Computed values

| crystal | space group | theory | remark | result |
|---|---|---|---|---|
| LuSbS4 | C2/c | HSE06 | - | volume of the conventional unit cell 536.1 Å³; number of formula units Z 4; volume per atom 22.34 Å³ |
| TaNbO5 | Pm | r2SCAN | - | unit cell volume (7 atoms) 96.85 Å³; volume per atom 13.84 Å³ |
| K2LiAg3V2O8 | P-4 | PBEsol | - | conventional cell volume (16 atoms) 229.8 Å³; volume per atom 14.36 Å³ |
| Ti4NiPd | Cmmm | HSE06 | - | volume of the unit cell 182.1 Å³; number of atoms in the cell 12; volume per atom 15.17 Å³ |
| BaTe2O6 | Cmcm | r2SCAN | - | unit cell volume 530.6 Å³; number of atoms in the cell 36 |
| Ni3Sn | I4/mmm | PBEsol | - | cell volume (Z = 2) 99.54 Å³; volume per atom 12.44 Å³ |
| Mn2TaS4 | C2/m | r2SCAN | doubtful: it relaxed to a cell whose proportions differ from the given one's by over 8% | unit cell volume 257.9 Å³; number of formula units Z 2; volume per atom 18.42 Å³ |
| C15H5BBr6F2N2 | C2/c | r2SCAN+rVV10 | - | cell volume 1895 Å³; number of formula units Z 4 |
| NbNiGe | P63mc | PET-OMat-S (machine-learned potential) | - | volume of the unit cell (Z = 2) 88.35 Å³; volume per atom 14.73 Å³ |
| Sr2MgPBi | P4/mmm | AM05 | - | volume of the conventional unit cell (Z = 1) 161.9 Å³ |
| Sc4Ti3O12 | R-3 | r2SCAN+D3(BJ) | - | unit cell volume (hexagonal axes, 57 atoms) 600.5 Å³ |
| Li2IrPt | P-6m2 | r2SCAN+rVV10 | - | cell volume V 53.00 Å³; number of atoms in the cell 4; volume per atom 13.25 Å³ |